First-principles data

With r2SCAN+U, we obtain for GaTi₃O₆ (C2/m, monoclinic) a magnetic moment of 0.00 Bohr magnetons per atom.

Calculations on Sc₆FeAs₂ (P6̄2m, hexagonal) with r²SCAN yield a magnetic moment of 0.06 Bohr magnetons per atom.

Calculations on Ti₃PtCo₂ (P4/mmm, tetragonal) with MVS yield a magnetic moment of 0.30 Bohr magnetons per atom.

With r²SCAN, we obtain for wurtzstannite Cu₂MnGeSe₄ a magnetic moment of 0.00 Bohr magnetons per atom.